Computed values

ordered Ge0.5Si0.5O2 [P2_1]; PBEsol; conventional cell volume (12 atoms): 187.6 Å³
ordered TaNiGe0.5Si0.5 [Pmc2_1]; vdW-DF2; cell volume: 177.5 Å³; number of atoms in the cell: 12
MgBeZn4S6 [Cm]; HSE06; unit cell volume (24 atoms): 463.7 Å³
Pd7Se4 [P2_12_12]; r2SCAN+rVV10; unit cell volume (22 atoms): 380.2 Å³
Ni3Cu3Al2 [R-3m]; EAM (force field); volume of the unit cell (hexagonal axes): 308.0 Å³; number of formula units Z: 3
La3CuSnSe7 [P6_3]; r2SCAN+rVV10; unit cell volume (Z = 2): 628.2 Å³; volume per atom: 26.18 Å³
Ag6ReBr12 [R-3]; r2SCAN+rVV10; conventional cell volume (hexagonal axes, 57 atoms): 1518 Å³; volume per atom: 26.64 Å³
ordered MgSn0.5Si0.5N2 [I-42m]; PBEsol; cell volume V (16 atoms): 193.5 Å³
CoNi2CuAl4 [Pmmm]; vdW-DF-C09; cell volume: 96.68 Å³; number of formula units Z: 1
manganous fluoride [P4/nbm]; PBEsol; unit cell volume: 138.3 Å³; number of atoms in the cell: 12; volume per atom: 11.53 Å³
Ru3Ni [Pmm2]; LDA; volume of the conventional unit cell (Z = 1): 49.97 Å³; volume per atom: 12.49 Å³
Cd2BiSb [P2_12_12_1]; r2SCAN+rVV10; conventional cell volume (16 atoms): 480.5 Å³; volume per atom: 30.03 Å³
Sr2BN2H [R-3m]; r²SCAN; unit cell volume (hexagonal axes): 335.3 Å³; number of formula units Z: 3
Ba2SrS3 [Immm]; PBEsol; unit cell volume (Z = 2): 360.4 Å³
Zn2In2S5 [R3m]; HSE06+D3; volume of the unit cell (hexagonal axes, 27 atoms): 589.5 Å³
BaAlPO3F2 [P-62c]; PBEsol; volume of the unit cell (16 atoms): 227.2 Å³; volume per atom: 14.20 Å³